According to r2SCAN+rVV10, corrected for spin-orbit coupling, Tl₂Cu₂SnS₄ (space group Ibam, no. 72) has an enthalpy of formation of -0.38 eV atom⁻¹.

At the DFT-r2SCAN level, LaCu₅Si (space group C2/m, no. 12) shows an enthalpy of formation of -0.24 eV atom⁻¹.

At the DFT-r2SCAN level, Cs₃Cu₂F₇ (space group I4/mmm, no. 139) shows an enthalpy of formation of -2.41 eV atom⁻¹.

At the DFT-r2SCAN level, Sc8C4N (space group R-3m) shows an enthalpy of formation of -0.80 eV atom⁻¹.

At the DFT-r2SCAN level, a disordered solid solution of Ti₃.₆₆₇Nb₁.₃₃₃Te₄ (space group I4/m, no. 87) shows an enthalpy of formation of -0.71 eV atom⁻¹.

At the r2SCAN+rVV10 level, HgPdS₂ (space group C2/c, no. 15) shows an enthalpy of formation of -0.29 eV atom⁻¹.

At the DFT-PBEsol level, Pb₄AsSbBr₂ (space group P2/m, no. 10) shows an enthalpy of formation of -0.40 eV atom⁻¹.

According to r2SCAN+U, K₃UF₇ (space group I4₁/a, no. 88) has an enthalpy of formation of -3.52 eV atom⁻¹.

At the r2SCAN+rVV10 level, Ca₂LaSb₂ (space group P3̄m1, no. 164) shows an enthalpy of formation of -1.17 eV atom⁻¹.

At the DFT-r2SCAN level, Ta2AuZn (space group P4mm) shows an enthalpy of formation of -0.09 eV atom⁻¹.

According to DFT-r2SCAN, Sn₂BAs (space group Cmcm, no. 63) has an enthalpy of formation of 0.41 eV atom⁻¹.

At the r2SCAN+U+rVV10 level, Rb3Cu2Br7 (space group Ccce) shows an enthalpy of formation of -1.23 eV atom⁻¹.